According to r2SCAN+rVV10, C24H28B2N16O2Sr in P-1 has a volume of the conventional unit cell (Z = 1) of 759.9 Å³.